r²SCAN run on W3Fe3N [Fd-3m], dilute Ag solute (remark: it replaces W; with a chemical potential of 0.0 eV for the replaced atom) finished: E_sol relative to the pure solute element = 1.64 eV
r²SCAN run on Mn6Ge2B [P-62m], dilute Ag solute (remark: it replaces Mn; with a chemical potential of -0.09 eV for the replaced atom) finished: E_sol relative to the pure solute element = 1.22 eV
r²SCAN run on orthorhombic Ru2Si [Pnma], P at infinite dilution (remark: it replaces Si; with a chemical potential of -1.32 eV for the replaced atom) finished: E_sol relative to the pure solute element = -1.34 eV
r²SCAN run on tetragonal ZrSnTe [P4/nmm], Cr at infinite dilution (remark: it replaces Zr; with a chemical potential of -1.49 eV for the replaced atom) finished: E_sol relative to the pure solute element = 0.90 eV
r²SCAN run on monoclinic BaIr2Si2 [P21/c], dilute boron-for-silicon substitution (BSi) (remark: with a chemical potential of -1.85 eV for the replaced atom) finished: E_sol relative to the pure solute element = -0.66 eV
r²SCAN run on orthorhombic Y3Pd2Si3 [Cmcm], dilute boron-for-silicon substitution (BSi) (remark: with a chemical potential of -1.31 eV for the replaced atom) finished: E_sol relative to the pure solute element = 0.45 eV
r²SCAN run on Fe2Si [P-3m1], dilute As solute (remark: it replaces Si; with a chemical potential of -0.39 eV for the replaced atom) finished: E_sol relative to the pure solute element = 1.06 eV
r²SCAN run on trigonal Mo2C [P-31m], Cr at infinite dilution (remark: it replaces Mo; with a chemical potential of -0.02 eV for the replaced atom) finished: E_sol relative to the pure solute element = 0.28 eV
r²SCAN run on C49 ZrSi2, Ca at infinite dilution (remark: it replaces Zr; with a chemical potential of -1.97 eV for the replaced atom) finished: E_sol relative to the pure solute element = -0.22 eV
r²SCAN run on cubic FeGe, P at infinite dilution (remark: it replaces Ge; with a chemical potential of 0.0 eV for the replaced atom) finished: E_sol relative to the pure solute element = -0.43 eV